DFT results

r2SCAN+rVV10 gives Sn substituting for In (site 1 of 3) in Sr5In3 (Fmmm) (1 in 12) a substitutional energy of -0.9 eV.
r2SCAN meta-GGA gives the Bi(Nb) defect in fergusonite lutetium orthoniobate (1 in 4) a substitutional energy of 7.6 eV.
HSE06 hybrid DFT gives the Lu(Sc) defect (site 2 of 2) in Sc₆GeSe₂S₃ (#12) (1 in 18) (remark: doubtful: it includes the strain energy of another functional's geometry) a substitutional energy of 0.0 eV.
MS-PBEl gives the Pt(Au) defect (14-fold site) in Ca-Y-Au compound CaY₂Au₃ (#123) (1 in 12) (remark: doubtful: it includes the strain energy of another functional's geometry) a substitutional energy of -0.4 eV.
DFT (PBEsol) predicts that the Cd(In) defect (site 2 of 2) in Mg-In-Ga compound Mg₅In₄Ga (#123) (1 in 16) has a substitutional energy of 0.0 eV.
HSE06 hybrid DFT gives Sb substituting for P in BaAu2P4 (Fddd) (1 in 16) (remark: doubtful: it includes the strain energy of another functional's geometry) a substitutional energy of 0.5 eV.
r2SCAN meta-GGA predicts that the Mo(Cu) defect in copper(II) metasilicate (#51) (1 in 6) (remark: not the ground state; doubtful: it includes the strain energy of another functional's geometry) has a substitutional energy of 0.8 eV.
MS-B86bl gives the O(N) defect (next to 4 Nb and 2 Zr) in ZrNbCN (#25) (1 in 8) (remark: doubtful: it includes the strain energy of another functional's geometry) a substitutional energy of -1.8 eV.
PET-OMat-S (machine-learned potential) gives Sc substituting for Nb (14-fold site) in Nb4W2Mo3 (P-3m1) (1 in 16) a substitutional energy of 1.0 eV.
BLYP gives Zn substituting for In (6-fold site) in Ni3AgIn2 (P-6m2) (1 in 12) (remark: doubtful: it includes the strain energy of another functional's geometry) a substitutional energy of 0.1 eV.
r2SCAN meta-GGA gives the Zn(Fe) defect in Nb-Fe-Sn compound Nb₆FeSn (#200) (1 in 4) (remark: doubtful) a substitutional energy of -2.2 eV.
DFT (PBEsol) gives the Ge(Ga) defect in titanium gallium phosphide (Ti₆Ga₂P) (#189) (1 in 6) a substitutional energy of -0.9 eV.
DFT-LDA gives the Cd(In) defect (site 2 of 4) in In₄Al₄P₃As₅ (#8) (1 in 8) (remark: doubtful: it includes the strain energy of another functional's geometry) a substitutional energy of 0.8 eV.
DFT (PBEsol) gives the Ge(Ti) defect in Ti-Au compound TiAu₂ (#139) (1 in 9) a substitutional energy of 1.7 eV.
r2SCAN meta-GGA predicts that the S(P) defect in Mg₂Sn₂PAs₃ (#5) (1 in 4) has a substitutional energy of -0.2 eV.
DFT (PBEsol) gives Se substituting for N (next to 3 Hf and 3 Zr) in Hf3Zr4TiN8 (R-3m) (1 in 16) a substitutional energy of 5.1 eV.